r2SCAN+rVV10 with HSE06 band edges gives α-CaF2(110) on a chalcopyrite AgAlTe2(101) substrate a valence offset (film less substrate) of -3.95 eV and a conduction offset (film less substrate) of 3.58 eV. r2SCAN+rVV10 with HSE06 band edges predicts that cubic BeSe(110) on a rhombohedral LaAlO3(11-20) substrate has a valence offset (film less substrate) of 3.12 eV and a conduction offset (film less substrate) of 1.22 eV. r2SCAN+rVV10 with HSE06 band edges predicts that trigonal CaCd2P2(0001) on an orthorhombic Cu2ZnSiS4(010) substrate has a valence offset (film less substrate) of 1.20 eV and a conduction offset (film less substrate) of 0.12 eV. r2SCAN+rVV10 with HSE06 band edges gives hexagonal BaNiO3(10-10) on a monoclinic Ga2O3(100) substrate a valence offset (film less substrate) of 0.614 eV and a conduction offset (film less substrate) of -0.357 eV. r2SCAN+rVV10 with HSE06 band edges predicts that trirutile ZnSb2O6(100) on a cubic Ge(100) substrate has a valence offset (film less substrate) of -2.68 eV and a conduction offset (film less substrate) of -0.54 eV. r2SCAN+rVV10 with HSE06 band edges predicts that t-ZrO2(001) on a monoclinic Sb2AsS2(20-1) substrate has a valence offset (film less substrate) of -4.15 eV and a conduction offset (film less substrate) of 0.93 eV. r2SCAN+rVV10 with HSE06 band edges gives orthorhombic RbO(011) on a tetragonal AgYTe2(100) substrate a valence offset (film less substrate) of 0.519 eV and a conduction offset (film less substrate) of 2.58 eV. r2SCAN+rVV10 with HSE06 band edges gives cubic SrO(100) on a t-HfO2(100) substrate, fit 3 a valence offset (film less substrate) of 0.384 eV and a conduction offset (film less substrate) of -1.15 eV. r2SCAN+rVV10 with dielectric-dependent hybrid r2SCAN band edges predicts that P-4m2 AlInAs2(112) [zincblende (110)] on F-43m InAs(110), fit 2 (remark: not checked against measurements) has a valence offset (film less substrate) of -0.31 eV and a conduction offset (film less substrate) of 0.99 eV. r2SCAN+rVV10 with HSE06 band edges predicts that tetragonal Si3Ge(112) [diamond structure (110)] on a rhombohedral RbLaSe2(10-14) substrate has a valence offset (film less substrate) of 1.57 eV and a conduction offset (film less substrate) of -0.48 eV. r2SCAN+rVV10 with HSE06 band edges predicts that P-421m BaS3(001) on I4/mmm PbF4(001) has a valence offset (film less substrate) of 2.94 eV and a conduction offset (film less substrate) of 1.63 eV. r2SCAN+rVV10 with HSE06 band edges gives trigonal SiO2(10-10) on an orthorhombic Si2N2O(110) substrate a valence offset (film less substrate) of -1.24 eV and a conduction offset (film less substrate) of -0.0315 eV.